Computed values

| Compound | Symmetry | Case | Functional | Remark | Result |
|---|---|---|---|---|---|
| In$_3$Sc$_4$Zr | I4/mmm | - | DFT-r2SCAN | - | density of states at the Fermi energy 0.84 per eV per atom |
| CaGe in contact with Si(110) | - | - | DFT-r2SCAN | - | interfacial energy γ 0.41 J/m² |
| Mg2PtSi | P63/mmc | - | DFT-HSE06 | - | heat of formation -0.71 eV per atom |
| BaGa$_4$O$_{12}$Sb$_2$ | I4/m | 300 K | DFT-r2SCAN | - | lattice contribution to the thermal conductivity along a within one grain of size 100 nm 3.0 W m⁻¹ K⁻¹; κ$_L$ ∥ b (within one 100 nm grain) 3.0 W m⁻¹ K⁻¹; grain-interior phonon thermal conductivity parallel to c at 100 nm grain size 5.5 W m⁻¹ K⁻¹ |
| CaLaAgFeO6 | Pc | - | r2SCAN+U | - | electron occupation of the 4d subshell per silver atom 9.1; silver 4d band centre (filled states only, valence band top at zero) -4.08 eV; electron occupation of the 5d subshell per lanthanum atom 1.1; lanthanum 5d band centre (filled states only, valence band top at zero) -2.64 eV; electron occupation of the 4f subshell per lanthanum atom 0.2; lanthanum 4f band centre (filled states only, valence band top at zero) -1.62 eV |
| InMoO$_4$Zn | Imma | - | r2SCAN+U shifted to the HSE06 gap | - | a-axis refractive index at 589 nm 2.20; n$_b$(589 nm) 2.24; real part of the refractive index for E ∥ c at 589 nm 2.19 |
| Cd3SeS2 | Fdd2 | Se on S's site, site 8a at 0 0 0.13, in the growth that favours it most | r2SCAN+rVV10 with HSE06 band edges | - | ΔE$_f$(q = +2) with the Fermi energy at the VBM 0.91 eV; ΔE$_f$(q = 0) with the Fermi energy at the VBM 0.03 eV |
| TmPdAl | Pnma | - | DFT-r2SCAN | - | L* 81; CIELAB a* -1; b* (CIELAB color) 2; C* (CIELAB color) 3 |
| BaLa$_3$Ru | Pmmm | - | DFT-r2SCAN | - | absolute value of the nuclear quadrupole coupling constant of ruthenium 32.8 MHz; frequency of the uppermost Ru NQR line 9.20 MHz |
| antiperovskite InMn$_3$N | Pm$\bar{3}$m | - | DFT-r2SCAN | - | electron occupation of the 3d subshell per manganese atom 5.5; E$_F$-referenced center of mass of the occupied Mn 3d partial DOS -3.21 eV; electron occupation of the 5s subshell per indium atom 1.4; E$_F$-referenced center of mass of the occupied In 5s partial DOS -6.62 eV; electron occupation of the 5p subshell per indium atom 2.8; E$_F$-referenced center of mass of the occupied In 5p partial DOS -3.25 eV |
| CrCl$_3$(0001) [R$\bar{3}$]/MoSe$_2$(0001) [P6$_3$/mmc] | - | - | r2SCAN+rVV10 | - | W$_{sep}$ 0.302 J/m²; smallest cross-interface atomic separation 3.69 Å; interfacial dipole shift -0.0609 eV |
| Rh5Ni | P4/mmm | +1% uniaxial strain along [001] | DFT-HSE06 | - | lowest zone-center optical phonon frequency (negative if imaginary) 95.73 cm^-1 |
| o-silicon monophosphide | - | - | HSE06+SOC | - | intrinsic S at 900 K -631 μV/K |
| Co$_2$GaLi$_3$O$_6$ | P$\bar{3}$m1 | - | r2SCAN+U | - | minimum Co–O interatomic distance 1.93 Å; minimum Ga–O interatomic distance 1.97 Å; minimum Li–O interatomic distance 2.10 Å |
| MgS$_7$TeZn$_7$ | P1 | - | r2SCAN+SOC | - | calculated largest eigenvalue gap in the neighborhood of the Fermi level 1.569 eV; calculated E$_{LUMO}$ − E$_{HOMO}$ 1.569 eV |
| BiCsLiTl | R3m | (11$\bar{2}$0)-oriented surface, film thickness 9.8 Å | DFT (LDA) | - | surface electron affinity χ 2.92 eV |
| Zr4Zn2O | C2/m | - | linear response in r2SCAN | - | electron-phonon coupling constant 0.81 |
| C$_2$FeO$_6$Tl | R$\bar{3}$ | - | r2SCAN+U | - | unsigned on-site spin magnetic moment (Fe, w/ SOC) 4.05 Bohr magnetons |
| CdInLi$_2$ | Fm$\bar{3}$m | - | SevenNet-0 (machine-learned potential) | - | heat of formation -0.29 eV per atom |
| Al$_3$CoTi$_2$ | P6$_3$/mmc | - | DFT-r2SCAN | - | average net Bader charge per Ti atom 1.11 e; average net Bader charge per Co atom -3.27 e; average net Bader charge per Al atom 0.35 e |
| Ti(CO$_3$)$_2$ (titanium(IV) carbonate) | P2$_1$/c | n-type carriers | HSE06+SOC | - | absolute Seebeck coefficient S(T = 300 K) at doping level N = 1e+18 cm⁻³ -487 μV/K; absolute Seebeck coefficient S(T = 300 K) at doping level N = 1e+19 cm⁻³ -292 μV/K; absolute Seebeck coefficient S(T = 300 K) at doping level N = 1e+20 cm⁻³ -119 μV/K |
| GaSnSrZn$_2$ | I4mm | - | DFT-r2SCAN | - | L* 78; CIELAB a* -2; b* (CIELAB color) -2; C* (CIELAB color) 2 |
| AgFe(SeO3)2 | Pna21 | (100) surface, ending in O over O, Se, O and Ag, from the bulk band edges | r2SCAN+U | - | surface electron affinity χ 6.90 eV |
| a-Si-La-O (cation ratio Si:La = 94:6) | - | - | r2SCAN+rVV10 | a learned potential made the glass; the cells have voids | harmonic c$_V$ at 100 K 0.247 J g⁻¹ K⁻¹; harmonic c$_V$ at 150 K 0.382 J g⁻¹ K⁻¹; harmonic c$_V$ at 200 K 0.495 J g⁻¹ K⁻¹; harmonic c$_V$ at 250 K 0.591 J g⁻¹ K⁻¹; harmonic c$_V$ at 300 K 0.672 J g⁻¹ K⁻¹; harmonic c$_V$ at 400 K 0.796 J g⁻¹ K⁻¹ |